Simulation summary

formula & symmetry & case & functional & remark & result \\
\hline
PbSe2O6 & P21/c, #14 & free holes & r2SCAN + SOC & - & Seebeck coefficient (1e+18 cm⁻³ doping, 900 K) 762 uV/K; Seebeck coefficient (1e+19 cm⁻³ doping, 900 K) 564 uV/K; Seebeck coefficient (1e+20 cm⁻³ doping, 900 K) 366 uV/K; Seebeck coefficient (1e+21 cm⁻³ doping, 900 K) 177 uV/K \\
Zn9Cu2Sc & P6/mmm, #191 & - & r2SCAN meta-GGA & - & ε2^inter(3 eV) 19; ε2^inter(5 eV) 5.0 \\
monopotassium cyanamide (CHKN2) & P212121, #19 & (001) facet, outermost layer H (out of CNH), subsurface N, KC, N, K, N, CN (out of CNH) and H & r2SCAN+rVV10 & - & shift of the outer H atoms toward the vacuum, relative to the slab midplane -1.63 Å \\
Sn23Fe6 & Fm-3m, #225 & - & r2SCAN meta-GGA & - & V/N 23.0 A^3/atom \\
AuIn2Ga & R3m & - & DFT (PBEsol) & without LO-TO splitting & maximum zone-center phonon frequency (no LO-TO splitting) 137 cm-1 \\
SnRb4O4 & P-1, #2 & free holes & HSE06 + SOC & The holes are so heavy that they may hop rather than move in bands, which the calculation assumes & Seebeck coefficient (1e+18 cm⁻³ doping, 600 K) 788 uV/K; Seebeck coefficient (1e+19 cm⁻³ doping, 600 K) 589 uV/K; Seebeck coefficient (1e+20 cm⁻³ doping, 600 K) 392 uV/K; Seebeck coefficient (1e+21 cm⁻³ doping, 600 K) 198 uV/K \\
MnSrSi2O6 & C2/c, #15 & - & r2SCAN+U & - & E above hull 0.0 meV atom⁻¹; ρ 4.04 g cm⁻³ \\
silver subfluoride (Ag2F) & - & (0001) facet, outermost layer a half-occupied layer of F, subsurface Ag & r2SCAN meta-GGA & - & work function φ 6.62 eV \\
GaCuRhMg & F-43m, #216 & - & optB88-vdW & - & density of states N(E) averaged over approximately EF ± 0.2 eV 0.447 states/eV per atom; Fermi velocity averaged over the Fermi surface 7.281 10⁵ m/s \\
SnRh6Sb & Fm-3m, #225 & - & r2SCAN meta-GGA & - & E_form -0.25 eV/atom \\
TcIrLi4O6 & C2, #5 & - & r2SCAN meta-GGA & - & local magnetic moment on Ir -0.04 μ_B; local magnetic moment on Tc 1.21 μ_B \\
PaLiAsO & P4/nmm, #129 & - & r2SCAN meta-GGA & - & protactinium 6d occupation number per atom 2.0; normalized first moment of the occupied Pa 6d projected density of states about EF -5.30 eV; protactinium 5f occupation number per atom 1.8; normalized first moment of the occupied Pa 5f projected density of states about EF -1.93 eV; arsenic 4s occupation number per atom 1.5; normalized first moment of the occupied As 4s projected density of states about EF -10.99 eV \\
caesium hexachlorogermanate (Cs2GeCl6) & Fm-3m, #225 & arsenic incorporated on the germanium sublattice, defect formation energy minimized over growth conditions & r2SCAN+rVV10 with HSE06 band edges & - & defect formation enthalpy with the Fermi energy at midgap 0.73 eV \\
Mo4Ta & I4/mmm, #139 & - & rVV10 & - & density of states N(E) averaged over approximately EF ± 0.4 eV 0.507 states/eV per atom \\
NiHfSi & P4/nmm, #129 & - & N12 & - & wavenumber of the lowest-lying optical phonon at the Brillouin zone centre (negative if imaginary) 110.3 cm-1 \\
Sn(110) (I41/amd)/LuMg(110) (Pm-3m) junction, lattice match 2 & - & - & r2SCAN+rVV10 & - & ideal work of separation 2.21 J m⁻²; d_min (film–substrate) 2.92 Å; contact potential across the interface 0.649 eV \\
chlorine(V) fluoride (ClF5) & Cmc21, #36 & - & r2SCAN+D3(BJ) & doubtful: two programs disagree under rev-vdW-DF2 & electron effective mass 6.19 m0 \\
PuBiCs2O6 & Fm-3m, #225 & - & r2SCAN+U & - & mean Cs Bader volume 28.4 Å3; mean Bi Bader volume 17.7 Å3; mean Pu Bader volume 13.1 Å3; mean O Bader volume 14.0 Å3 \\
BaCu2SnS4 & P3121 & electrons & r2SCAN + SOC & The undoped crystal's own electrons and holes change the coefficient by 10 μV/K or more up to 10¹⁸ per cm³ at 900 K, and the second set's often at heavier doping and lower temperature too. Those values hang on the gap, and on giving electrons and holes the same relaxation time. r2SCAN usually makes a gap too narrow. HSE06 gives these bands a gap of 1.60 eV & maximum S²σ/τ at room temperature 1.5 ×10¹⁰ W/(m K² s); maximum S²σ/τ at 600 K 4.1 ×10¹⁰ W/(m K² s); maximum S²σ/τ at 900 K 6.8 ×10¹⁰ W/(m K² s) \\
C8H6S2 & P21/c, #14 & - & rVV10 & - & bulk modulus B 13 GPa \\
cubic zirconium oxide sulfide & - & electron transport & HSE06 + SOC & - & maximum S²σ/τ at room temperature 19 ×10¹⁰ W/(m K² s); maximum S²σ/τ at 600 K 42 ×10¹⁰ W/(m K² s); maximum S²σ/τ at 900 K 61 ×10¹⁰ W/(m K² s) \\
antipolar orthorhombic hafnium(IV) oxide & - & electron transport & HSE06 + SOC & - & Seebeck coefficient (1e+18 cm⁻³ doping, 900 K) -757 uV/K; Seebeck coefficient (1e+19 cm⁻³ doping, 900 K) -559 uV/K; Seebeck coefficient (1e+20 cm⁻³ doping, 900 K) -361 uV/K; Seebeck coefficient (1e+21 cm⁻³ doping, 900 K) -167 uV/K \\
AuNa3S2 & R-3c, #167 & - & r2SCAN meta-GGA & - & S NQCC (absolute value) 16.9 MHz; frequency of the uppermost S NQR line 8.45 MHz \\
PuU2Ba3S9 & C2/m, #12 & - & r2SCAN+rVV10 & - & local magnetic moment on U 1.56 μ_B; local magnetic moment on Pu 4.50 μ_B \\
WTaSe3Te & P3m1, #156 & - & rVV10 & - & density of states N(E) averaged over approximately EF ± 0.4 eV 0.444 states/eV per atom \\
Al4Au2PtPdLa2 & Amm2, #38 & - & r2SCAN+SOC & doubtful: it includes the strain energy of another functional's geometry & E_form -0.95 eV/atom \\
Zn7Ni & Fm-3m & - & SCAN+rVV10 & - & density of states N(E) averaged over approximately EF ± 0.2 eV 0.220 states/eV per atom \\
BaCd2PtSi & I4mm & - & DFT (PBEsol) & - & E_form -0.48 eV/atom \\
SnAlSr2S5 & Cmc21, #36 & - & r2SCAN meta-GGA & - & plasma frequency ωp 1.71 eV; square root of the mean-square Fermi velocity 2.94 ×10⁵ m/s; ρλ 53.0 ×10⁻¹⁶ Ω m²; minimum plasma frequency 1.35 eV; maximum Drude plasma frequency 2.13 eV; ρλ along the most favorable axis 34.6 ×10⁻¹⁶ Ω m² \\
PtTaS3Se & P3m1, #156 & - & vdW-DF3-opt2 & - & V/N 19.8 A^3/atom \\
Ga(010) bonded to ε-TaN-structured TaN(11−20) & - & - & r2SCAN+rVV10 & - & ideal work of separation 1.28 J m⁻²; work of adhesion (capped at twice the metal surface energy) 1.28 J m⁻²; wetting angle 92 °; interfacial distance 1.90 Å \\
CoLa & P63/mmc, #194 & - & r2SCAN meta-GGA & - & calculated VBM–CBM gap 0.00 eV \\